First-principles data

r2SCAN, against HSE06's band edges run on ordered Mg0.125Zn0.875O (P3m1, No. 156), Li_Zn center finished: deepest defect level measured from the nearest band edge = 0.49 eV, acceptor ionisation energy (E_A − E_V) = 0.49 eV
r2SCAN+rVV10, against HSE06's band edges run on MgAl2Te2S2 (P-3m1, No. 164), Be_Al center finished: deepest defect level measured from the nearest band edge = 0.73 eV, acceptor ionisation energy (E_A − E_V) = 0.73 eV, classical capture barrier = 3.48 eV, E_peak of the acceptor emission = 2.04 eV
r2SCAN+rVV10, against HSE06's band edges run on ordered Sn0.125Ge0.875Te (R3m, No. 160), O_i center finished: deepest defect level measured from the nearest band edge = 0.06 eV
a hydrogen-like model (on r2SCAN's band mass) run on Ge3Si (P-4m2), Ga on Si's site (remark: a hydrogen-like estimate) finished: deepest defect level measured from the nearest band edge = 0.01 eV, E_A − E_V for Ga = 0.01 eV
r2SCAN, against HSE06's band edges run on ε-Bi2O3, Fe_i center finished: deepest defect level measured from the nearest band edge = 1.50 eV
a hydrogen-like model (on r2SCAN's band mass) run on Mg5ZnN4 (Pmmn), interstitial Zn (remark: a hydrogen-like estimate) finished: deepest defect level measured from the nearest band edge = 0.06 eV